Computed values

PBEsol run on Sc2HfTiRu2Co2 [P4mm], 1 + 1 superlattice finished: net moment = 0.0 μB/atom
r2SCAN+U run on tetragonal lanthanum chromate(V) [I4₁/amd] finished: net moment = 0.0 μB/atom
r²SCAN run on hexagonal Hf₂Fe₃Zn [P6₃/mmc] finished: net moment = 0.0 μB/atom
r²SCAN run on SmIO5 [C2/c] (remark: 4f moments left out) finished: net moment = 0.0 μB/atom
r2SCAN+rVV10 run on RbBiMnSe3 [P21/m] finished: net moment = 0.0 μB/atom
PBEsol run on ZnTa2O6 [C2] finished: net moment = 0.0 μB/atom
r²SCAN run on tetragonal Hf₄VRu₅ [P4/mmm] finished: net moment = 0.0 μB/atom
r²SCAN run on Zr5GaBi [P21/m] (remark: the magnetic order is undecided) finished: net moment = 0.0 μB/atom
HSE06 run on Cu3GeO5 [P-1] finished: net moment = 0.0 μB/atom
r²SCAN run on monoclinic Rb₃Np(PO₄)₂ [C2/m] finished: net moment = 0.3 μB/atom
r²SCAN run on monoclinic RbAgIrF₆ [C2] finished: net moment = 0.1 μB/atom
optB86b-vdW+U run on half-Heusler DyPtSb finished: net moment = 1.6 μB/atom
r2SCAN+rVV10 run on monoclinic K₂AgPuCl₈ [P2/m] finished: net moment = 0.2 μB/atom
r2SCAN+rVV10 run on cubic zinc telluride finished: net moment = 0.0 μB/atom
PBEsol run on orthorhombic TaCo₅ [Cmmm], cell parameters taken from TaRh₅ finished: net moment = 1.0 μB/atom
r²SCAN run on orthorhombic U₃B₂C₄ [Immm] finished: net moment = 0.4 μB/atom
r2SCAN+rVV10 run on Cu3VS3 [Cmm2] (remark: the magnetic order is undecided) finished: net moment = 0.1 μB/atom
r²SCAN run on monoclinic FePd₆Zn₅ [C2/m] finished: net moment = 0.0 μB/atom
r²SCAN run on gadolinium gallium garnet (GGG) (remark: in its own antiferromagnetic order) finished: net moment = 0.0 μB/atom
HSE06 run on orthorhombic Al₅O₆(BO₃) [Cmc2₁] finished: net moment = 0.0 μB/atom
r2SCAN+rVV10 run on tetragonal GdAgSe₂ [I4₁md] finished: net moment = 0.0 μB/atom
r²SCAN run on monoclinic TiIrO₄ [P2/c] finished: net moment = 0.0 μB/atom
r²SCAN run on Cu3ScIr2O6 [P63/mcm] finished: net moment = 0.0 μB/atom
r²SCAN run on tetragonal Sc₆HfAl [P4/mmm] finished: net moment = 0.0 μB/atom